Computed values

an independent-particle absorption spectrum (r2SCAN, shifted to G0W0's gap) run on SeTeZn2 [P-4m2], gap: G0W0, wavelength: 480, thickness: 500 finished: computed blueshift of the optical absorption onset from the electronic band gap = 0.06 eV, n at 480 nm = 2.88, double refraction for 480 nm light = 0.057
r²SCAN run on BaCo2N4Sr4 [P4/ncc] finished: net magnetization = 0.0 μB per atom
r2SCAN+rVV10 run on Fm-3m NaCl(100)/I41/a SrMoO4(001) interface finished: ideal work of separation = 0.595 J m-2, shortest interatomic distance across the interface = 2.30 angstrom, interface dipole = -0.415 eV
r²SCAN run on AmCs3O6Sb2 [P-3m1] finished: E_above_hull = 0.0 meV per atom, cohesive energy = 4.20 eV/atom, ρ_calc = 5.89 g/cm3, energy of formation including the spin-orbit interaction = -2.003 eV/atom
r2SCAN with HSE06 band edges run on BaO3Sr2 [P-3m1], native O interstitial (O_i), at the chemical potential limit most favorable to the defect (remark: further charges may be stable) finished: midgap formation energy = 1.24 eV
r²SCAN run on AlCo6Sc5 [Cmmm] finished: plasma energy ħω_p = 2.47 eV, RMS Fermi velocity = 3.71 ×10⁵ m/s, ρλ = 31.9 ×10⁻¹⁶ Ω m², lowest free-carrier plasma energy = 2.32 eV, largest principal plasma frequency = 2.65 eV, ρλ product along the best axis = 26.9 ×10⁻¹⁶ Ω m²
r²SCAN run on CoNiSb4 [P2/m] finished: ε2 at 3 eV excluding the intraband (Drude) term = 25, ε2 at 5 eV excluding the intraband (Drude) term = 8.0
vdW-DF-C09 run on Au4La3Y3Zn2 [I4/mmm] (remark: doubtful: it includes the strain energy of another functional's geometry) finished: energy of mixing ΔE_mix (reference states: Y3Au2Zn and La3Au2Zn, both in space group P4/mmm) = 24.08 meV per atom